DFT results

K4HgAs2 [R-3m, no. 166] was studied in r2SCAN+rVV10, where its formation energy per atom equals -0.55 eV per atom.
SbAl7As8 [Pmm2, no. 25] was studied in SCAN (remark: doubtful: it includes the strain energy of another functional's geometry), where its formation energy per atom equals -0.42 eV per atom.
Bi4Mn6O19 [I23] was studied in SCAN, where its formation energy per atom equals -1.66 eV per atom.
BaRu2AsP [I4mm, no. 107] was studied in PET-OMAD-S (machine-learned potential), where its formation energy per atom equals -0.82 eV per atom.
Zr3CuC [Cmcm] was studied in r2SCAN meta-GGA, where its formation energy per atom equals -0.52 eV per atom.
Pu7O12 [R-3, no. 148] was studied in r2SCAN+U, where its formation energy per atom equals -3.56 eV per atom.
Within r2SCAN meta-GGA, AgCuO2 [I4122] is found to have a formation energy per atom of -0.44 eV per atom.
Cu2SiSe3 [Cc, no. 9] was studied in r2SCAN+rVV10, where its formation energy per atom equals -0.34 eV per atom.
SrCaAuSi3 [Fmmm, no. 69] was studied in r2SCAN meta-GGA, where its formation energy per atom equals -0.68 eV per atom.
Within r2SCAN+rVV10, H2AlBr5 [P1, no. 1] (remark: doubtful: it includes the strain energy of another functional's geometry) is found to have a formation energy per atom of -0.93 eV per atom.
CoNiCuAl2 [P3m1] was studied in mBEEF (remark: doubtful: it includes the strain energy of another functional's geometry), where its formation energy per atom equals -0.31 eV per atom.
KSbSe2 [P-1, no. 2] was studied in r2SCAN+rVV10, where its formation energy per atom equals -0.81 eV per atom.
Mg17PdGa11 [Cm, no. 8] was studied in r2SCAN meta-GGA, where its formation energy per atom equals -0.16 eV per atom.
Within PET-OMat-S (machine-learned potential), Zr12Al5TlN6 [P-62m, no. 189] is found to have a formation energy per atom of -1.11 eV per atom.
Al2BiAsTe4 [P2/m] was studied in DFT-LDA, where its formation energy per atom equals -0.08 eV per atom.
Within DFT (PBEsol), TaV3Pt4 [Pmm2] is found to have a formation energy per atom of -0.45 eV per atom.
LaPd5Sn2 [Immm, no. 71] was studied in r2SCAN meta-GGA, where its formation energy per atom equals -0.62 eV per atom.
Pd6AlSb2 [P-62m, no. 189] was studied in r2SCAN meta-GGA, where its formation energy per atom equals -0.59 eV per atom.
In2AsP [P-4m2] was studied in r2SCAN+rVV10, where its formation energy per atom equals -0.35 eV per atom.
Within r2SCAN meta-GGA, AgInF4 [P2_1/c, no. 14] is found to have a formation energy per atom of -2.25 eV per atom.
Mg2GeO4 [Cmc21] was studied in r2SCAN+D3(BJ) (remark: doubtful: it includes the strain energy of another functional's geometry), where its formation energy per atom equals -2.52 eV per atom.
Within PET-OMat-S (machine-learned potential), CoRhNi4Zn2C2 [I4/mmm, no. 139] is found to have a formation energy per atom of -0.09 eV per atom.
Within PET-OMat-S (machine-learned potential), Sc5Sb4Se [I4/m, no. 87] is found to have a formation energy per atom of -1.07 eV per atom.
Within HSE06 hybrid DFT, La3Cu3BiSb3 [R3c, no. 161] is found to have a formation energy per atom of -0.96 eV per atom.